Computed values

We ran DFT-r2SCAN on Y2MnCo2 in #71 and found that its total magnetic moment per atom is 0.00 μ_B/atom.
When Pd2SnRuTe6 in Pm is calculated with r2SCAN+rVV10, the total magnetic moment per atom is 0.00 μ_B/atom.
We ran r2SCAN+rVV10 on Sb2TeSe2 in #164 and found that its total magnetic moment per atom is 0.00 μ_B/atom.
We ran r2SCAN+U on VF2 in #31 (remark: the magnetic order is undecided) and found that its total magnetic moment per atom is 0.00 μ_B/atom.